Calculated properties

MnAg8 (space group #139) was studied in DFT (PBEsol) (remark: another spin order may be lower), where its magnetic moment equals 4.24 μB/formula unit. Within r²SCAN+rVV10, barium bismuth niobate (space group #139) is found to have a magnetic moment of 0.00 μB/formula unit.